First-principles data

Task: estimate the r²SCAN result for Nb2Ni9Ga [P4/mmm].
Answer: energy above the ground-state hull 42 meV atom⁻¹, cohesive energy 5.05 eV per atom, density of states at the Fermi level 0.65 per eV per atom, bare Sommerfeld coefficient 18.4 mJ/(mol K²) and crystal density 9.25 g cm⁻³

Q: What does r²SCAN give for lithium scandium oxide (LiScO2) [I41/amd]?
A: The vibrational entropy at 50 K is 2.0 J/(mol K), the vibrational entropy at 100 K is 10.8 J/(mol K), the vibrational entropy at 200 K is 39.6 J/(mol K), the vibrational entropy at 298 K is 66.8 J/(mol K), the vibrational entropy at 600 K is 126.8 J/(mol K) and the vibrational entropy at 1000 K is 175.6 J/(mol K).

Task: estimate the r²SCAN result for Hf2CP [P63/mmc].
Answer: energy above the ground-state hull 25 meV atom⁻¹, cohesive energy 7.17 eV per atom, density of states at the Fermi level 0.37 per eV per atom, bare Sommerfeld coefficient 3.52 mJ/(mol K²), crystal density 10.95 g cm⁻³ and E_form (SOC) -1.236 eV per atom

Task: estimate the r²SCAN result for Y3As2Se [P-3m1].
Answer: energy above the ground-state hull 8 meV atom⁻¹, cohesive energy 5.38 eV per atom, density of states at the Fermi level 0.24 per eV per atom, bare Sommerfeld coefficient 3.36 mJ/(mol K²) and crystal density 5.60 g cm⁻³

Q: What does r²SCAN give for Co2CrIn Heusler alloy?
A: The energy above the ground-state hull is 209 meV atom⁻¹, the cohesive energy is 3.63 eV per atom, the density of states at the Fermi level is 0.82 per eV per atom, the bare Sommerfeld coefficient is 7.76 mJ/(mol K²) and the crystal density is 8.65 g cm⁻³.

Q: What does PBEsol+DMFT give for Nb2Co3Ge [P63/mmc]?
A: The electronic specific-heat coefficient γ is 20.526 mJ/(mol K²).

Q: What does r²SCAN give for HfTaAs [Pnma]?
A: The energy above the ground-state hull is 0.0 meV atom⁻¹, the cohesive energy is 6.52 eV per atom, the density of states at the Fermi level is 0.46 per eV per atom, the bare Sommerfeld coefficient is 3.21 mJ/(mol K²), the crystal density is 13.51 g cm⁻³ and the E_form (SOC) is -0.803 eV per atom.

Q: What does r²SCAN give for PtAg5 [P-62m]?
A: The energy above the ground-state hull is 21 meV atom⁻¹, the cohesive energy is 3.35 eV per atom, the density of states at the Fermi level is 0.27 per eV per atom, the bare Sommerfeld coefficient is 3.90 mJ/(mol K²), the crystal density is 12.04 g cm⁻³ and the E_form (SOC) is 0.002 eV per atom.